Simulation summary

AgBaGaPd (space group R3m, #160) was studied in GGA-PBEsol, where its unit cell volume (hexagonal axes) equals 290.5 Å³ and its number of formula units Z equals 3. Within r²SCAN, Sr4Pd5As3 (space group P-6m2) is found to have a unit cell volume (12 atoms) of 284.8 Å³. HfTaS2Te2 (space group P2/m) was studied in PBE+D3(BJ), where its unit cell volume (Z = 1) equals 140.1 Å³. LiScO2 (space group R-3m) was studied in r²SCAN+D3(BJ), where its unit cell volume (hexagonal axes) equals 148.0 Å³ and its number of formula units Z equals 3. Within r²SCAN+rVV10, MgPb4S4Se (space group C2/m, #12) is found to have a unit cell volume (20 atoms) of 502.3 Å³. Within r²SCAN, Ni2Te2Y7 (space group Imm2, #44) is found to have a unit cell volume (22 atoms) of 585.9 Å³ and a volume per atom of 26.63 Å³. Within r²SCAN+rVV10, Sc3SbTe2 (space group R-3m) is found to have a unit cell volume (hexagonal axes, Z = 3) of 455.4 Å³. InNiPt2 (space group P4/mmm, #123) was studied in PET-OMat-S (machine-learned potential), where its unit cell volume equals 62.06 Å³ and its number of atoms in the cell equals 4. CsDyS2 (space group P6_3/mmc, #194) was studied in MS-B86bl, where its unit cell volume (Z = 2) equals 240.5 Å³. Sr2RhPd3Ge4 (space group P-4m2) was studied in r²SCAN, where its unit cell volume equals 196.3 Å³, its number of atoms in the cell equals 10 and its volume per atom equals 19.63 Å³. Within r²SCAN, Ca3Pd15Bi2 (space group P4/mmm) is found to have a unit cell volume (Z = 1) of 342.6 Å³. Within GGA-PBEsol, AgAu2Zn (space group Fm-3m) is found to have a unit cell volume of 258.6 Å³ and a number of atoms in the cell of 16. Within DFT-LDA, CsKSe (space group P4/nmm, #129) is found to have a unit cell volume (6 atoms) of 216.7 Å³. Ce2K2Se5 (space group Cmce, #64) was studied in r²SCAN+rVV10, where its unit cell volume (Z = 4) equals 1013 Å³. Cs2F6HgMg (space group P4/mmm, #123) was studied in r²SCAN+rVV10, where its unit cell volume equals 165.0 Å³ and its number of atoms in the cell equals 10. Sc(C2H3O2)(OCN)F (space group P1, #1) was studied in HSE, where its unit cell volume equals 168.1 Å³ and its number of formula units Z equals 1. Within PET-OMat-S (machine-learned potential), C3GeSi (space group Imm2, #44) is found to have a unit cell volume (20 atoms) of 203.1 Å³ and a volume per atom of 10.15 Å³. Within r²SCAN, Al3GaSb4 (space group P-43m, #215) is found to have a unit cell volume of 234.2 Å³, a number of formula units Z of 1 and a volume per atom of 29.28 Å³. Within PET-MAD-S 1.6 (machine-learned potential), AlGa5N6 (space group Cm, #8) is found to have a unit cell volume (24 atoms) of 269.0 Å³. F6LiNaZn2 (space group C2/c, #15) was studied in r²SCAN, where its unit cell volume equals 545.2 Å³ and its number of formula units Z equals 4. MgZr3O (space group Cmcm) was studied in HSE, where its unit cell volume equals 366.8 Å³ and its number of atoms in the cell equals 20. Within HSE, Mn2SnO4 (space group Cmmm) is found to have a unit cell volume (Z = 2) of 178.6 Å³ and a volume per atom of 12.76 Å³. LiPbP (space group P42/mmc) was studied in PET-MAD-S 1.6 (machine-learned potential), where its unit cell volume (6 atoms) equals 157.0 Å³ and its volume per atom equals 26.17 Å³. Y4AsTe3 (space group Cmmm) was studied in r²SCAN+rVV10, where its unit cell volume (Z = 2) equals 447.0 Å³.